Na3Ce2PuS6 [C2/m]
functional: r²SCAN
formation energy relative to the convex hull: 0.0 meV per atom
crystal binding energy relative to isolated atoms: 4.72 eV/atom
crystal density: 4.43 g/cm³
ΔHf (incl. SOC): -2.034 eV/atom

Rb2Li2SiO4 [P-1, triclinic], substitutional N on the O site, 2i site at (0.14, 0.36, 0.61)
functional: r2SCAN with HSE06 band edges
double donor level (2+/+) above Ev: 0.37 eV
double donor level (2+/+) below Ec: 5.36 eV
donor level (+/0) above Ev: 0.77 eV
donor ionization energy (+/0): 4.96 eV
acceptor ionization energy (0/−): 2.91 eV
acceptor level (0/−) below Ec: 2.81 eV

MgH12TeO9 [R3, rhombohedral]
functional: r²SCAN
average volume per atom: 8.8 Å^3/atom

C6H16Cl4MnN2 [P21/m]
functional: r2SCAN+rVV10
formation energy relative to the convex hull: 104 meV per atom
crystal binding energy relative to isolated atoms: 3.97 eV/atom
crystal density: 1.79 g/cm³

HfCoGa [P-62m, hexagonal]
functional: r²SCAN
Hf-projected mean phonon frequency: 117 cm^-1
Co-projected mean phonon frequency: 198 cm^-1
Ga-projected mean phonon frequency: 179 cm^-1

MnGaGe [P4/nmm], dilute In solute
functional: r²SCAN
remark: it replaces Ga
enthalpy of solution at saturation: 0.19 eV
solute relaxation volume: 9.2 Å³ per solute atom

Li2MgSnSe2Te2 [C2, monoclinic]
functional: PBEsol
remark: doubtful
orientationally averaged electronic relative permittivity εr,∞: 6.668
static refractive index n(0) averaged over directions: 2.582

HgIn6Te4 [P-1, triclinic]
functional: r2SCAN+rVV10
enthalpy of formation: -0.23 eV/atom

Sc2VO4(AsO4) [I-4m2]
functional: r²SCAN
As NQCC (absolute value): 22.4 MHz
highest NQR transition frequency for As: 11.2 MHz

Na3MnCr3Se8 [R-3m, rhombohedral]
functional: r²SCAN
magnetization: 0.43 T

Ca2PdGa3Al4 [P-4m2]
functional: r²SCAN
enthalpy of formation: -0.50 eV/atom

Gd3Y13O24 [C2, monoclinic]
functional: r2SCAN and HSE06
high-frequency dielectric constant: 3.54
lattice contribution to the static dielectric constant: 9.26
refractive index n: 1.88
birefringence δ: 0.001
below-gap reflectance: 0.094
electronic part of the polarisability (αel): 66.1 Å³ per formula unit

delafossite CuScO2 [R-3m, rhombohedral]
functional: r²SCAN
max. phonon frequency: 747 cm^-1
highest zone-center longitudinal optical phonon frequency: 747 cm^-1
average phonon frequency ⟨ω⟩: 335 cm^-1
Debye temperature from the mean lattice vibrational frequency: 642 K
largest phonon DOS gap: 49 cm^-1
ZPE: 62.3 meV per atom

Sc2SiSe [R-3m, rhombohedral]
functional: PBEsol
density of electronic states g(E) within roughly 0.2 eV on either side of the Fermi level: 0.281 states/eV per atom
average Fermi velocity: 4.802 10⁵ m/s

Cu4Te5O12Cl4 [P4/n, tetragonal]
functional: r²SCAN
electron effective mass in the ab plane: 43 m₀
electron effective mass along [001]: 39 m₀

silver (111) contact to tin disulfide monolayer
functional: r2SCAN+rVV10
work per unit area to rigidly separate the interface: 0.902 J/m2
interfacial spacing: 2.394 Å
contact work function: 4.505 eV
vacuum level change (sheet-covered minus bare surface): 0.564 eV

α-quartz GeO2 [P3121], B on Ge's site
functional: HSE06
remark: the host may rearrange around B_Ge(+1); shallow levels aren't counted
q_max (most positive stable charge): 1 e

SrMo(PO4)2 [P-1]
functional: r2SCAN+U
B/G ratio: 1.89
speed of longitudinal sound waves: 4.42 km s⁻¹
shear wave velocity: 2.46 km s⁻¹
Debye sound velocity vD: 2.74 km s⁻¹
TD: 342 K
amorphous limit of the lattice thermal conductivity: 0.91 W/(m·K)

Mg3GaN3 [P2/m, monoclinic]
functional: r²SCAN
bulk modulus: 133 GPa

GaN, substitutional P on the N site complexed with substitutional S on the N site
functional: HSE06
net magnetic moment of the defect with charge +1: 0 Bohr magnetons

C16H16CoN2O4 [P-1, triclinic]
functional: r2SCAN+rVV10 shifted to the HSE06 gap
photon energy hν at the 1 per micron onset of direct absorption: 2.93 eV
calculated absorption onset energy minus bandgap: 0.02 eV
photon energy hν at the 10 per micron onset of direct absorption: 3.09 eV
direct-transition absorption coefficient α(589 nm): 0.00 per μm
photovoltaic efficiency limit of a 0.5 μm film from direct optical transitions: 4.7 %

NbAuBi [I4/mmm, tetragonal]
functional: r²SCAN
enthalpy of formation: -0.08 eV/atom

Tm3Rh3Ga8 [Immm, orthorhombic]
functional: r²SCAN
Tm 5d partial density of states at the Fermi level per eV per Tm atom: 0.57
Rh 4d partial density of states at the Fermi level per eV per Rh atom: 0.67
Ga 4s partial density of states at the Fermi level per eV per Ga atom: 0.032
Ga 4p partial density of states at the Fermi level per eV per Ga atom: 0.34

rock-salt BaO [Fm-3m], Na on Ba's site
functional: r2SCAN with HSE06 band edges
ZPL position for electron capture by a center of charge 0: 2.95 eV